Simulation summary

At the MACE-MPA-0 (machine-learned potential) level, Fe2Ni3 in R-3m shows a conventional cell volume (hexagonal axes, 15 atoms) of 171.9 Å³.
At the DFT (LDA) level, BaSCl in No. 12 shows a unit cell volume of 322.0 Å³ and a number of atoms in the cell of 12.
At the PET-OMat-S (machine-learned potential) level, Sr<sub>3</sub>Si<sub>2</sub>SnGe in No. 44 shows a volume of the unit cell of 401.3 Å³, a number of formula units Z of 2 and a volume per atom of 28.66 Å³.
At the DFT-PBEsol level, Rb<sub>2</sub>CdF<sub>2</sub>I<sub>2</sub> in No. 139 shows a unit cell volume (Z = 2) of 391.8 Å³.
According to DFT-PBEsol, SiSn in P3m1 has a unit cell volume of 214.9 Å³ and a number of atoms in the cell of 8.
According to PET-OMat-S (machine-learned potential), BaCaPb in No. 129 has a cell volume V of 243.9 Å³ and a number of atoms in the cell of 6.
At the DFT-r2SCAN level, Pt<sub>3</sub>Ni<sub>4</sub>Sn in No. 12 shows a unit cell volume of 214.4 Å³, a number of formula units Z of 2 and a volume per atom of 13.40 Å³.
According to PET-OMAD-S (machine-learned potential), LiCuAlGaSe<sub>4</sub> in No. 40 has a cell volume V (Z = 4) of 698.9 Å³ and a volume per atom of 21.84 Å³.